Simulation summary

| formula | space group | theory | remark | result |
|---|---|---|---|---|
| PmP3O9 | Cc | DFT (r2SCAN) | 4f levels left out | energy above hull (E_hull) 24 meV atom⁻¹; ρ_calc 3.15 g/cm^3 |
| Mn2As | P4/nmm | DFT (r2SCAN) | - | plasma frequency ω_p 2.96 eV; root-mean-square Fermi velocity 3.49 ×10⁵ m/s; product of resistivity and mean free path 20.8 ×10⁻¹⁶ Ω m²; ω_p,min 1.63 eV; largest principal value of ω_p 3.43 eV; ρλ along the most favorable axis 16.1 ×10⁻¹⁶ Ω m² |
| Ga2CuHf | Cmcm | SevenNet-0 (machine-learned potential) | - | mean atomic volume 16 Å3/atom |
| PuAuBaTe3 | Cmcm | r²SCAN+rVV10 shifted to the HSE06 gap | - | calculated optical absorption onset relative to E_g 0.56 eV; optical absorption edge at 10 μm⁻¹ (direct transitions only) 1.97 eV; direct absorption coefficient at 589 nm 10 per μm; ideal solar cell efficiency η (thickness L = 0.5 μm, direct absorption) 18.7 % |